Calculated properties

Formula, Space group, System, Theory, Result
orthorhombic TbLiO₂, Pnma, -, r²SCAN, field gradient Vzz (Li) -0.26 ×10²¹ V/m²; field gradient's asymmetry (Li) 0.09; quadrupole coupling size (Li) 0.253 MHz; highest NQR line (Li) 0.127 MHz
tetragonal SnCs₂BrCl₃, I4mm, -, HSE06, computed least direct gap 1.98 eV; computed band gap with spin-orbit coupling 1.80 eV; computed least direct gap with spin-orbit coupling 1.80 eV
monoclinic In₃AsP₂, Cc, -, r2SCAN and r2SCAN+rVV10, electronic permittivity 10.5; ionic permittivity 2.91; refractive index 3.24; birefringence 0.003; reflectance below the gap 0.279; electronic polarisability 28.7 Å³ per formula unit
Li2TlSbCl6, R-3, -, r2SCAN+rVV10, electron density of states mass 1.8 m_e; effective density of conduction states at 300 K 6.3e+19 per cm³; distance to the next conduction band 0.13 eV; hole mass 0.83 m_e; hole density of states mass 0.81 m_e; effective density of valence states at 300 K 1.8e+19 per cm³
tetragonal Ga₃CuAs₂Te₂, P-4m2, "point defect Si_Ga, Wyck. 1d, x/a = 0, y/b = 0, z/c = 0.5", r2SCAN+rVV10 with HSE06 band edges, transition level above valence band (+1/0) 0.92 eV; transition level below conduction band (+1/0) 0.01 eV
trigonal HfGaInCl₆, P312, -, r2SCAN+rVV10, volume 30 Å³ per atom
monoclinic ScSbSe₃, P2₁/m, -, r2SCAN+D3(BJ), hole mass (harmonic mean over directions) 0.580 m_e
tetragonal CsBr₄Cl, I4₁/amd, -, r2SCAN+rVV10, electron mass (in the ab plane) 0.17 m_e
cubic Co₇Mn, Fm-3m, -, "r2SCAN+DMFT at 600 K with a fixed double counting, paramagnetic, with an assumed rate for phonons", resistivity at 600 K by DMFT 28 μΩ cm; Seebeck coefficient at 600 K by DMFT 10.1 μV/K
orthorhombic Zr₂Hf₃Mg₂, Cmmm, -, r²SCAN, interband ε2 (3 eV) 12; interband ε2 (5 eV) 7.0
Ni₃P(110)/MgSb₂O₆(100) stack, -, -, r2SCAN+rVV10, shortest distance across 1.84 Å; interface dipole -1.89 eV
BaNi3V2O8(OH)2, R-3m, "(01-12) surface, ending in H over half a plane of Ni and O", r2SCAN+U, surface energy 0.9 J/m²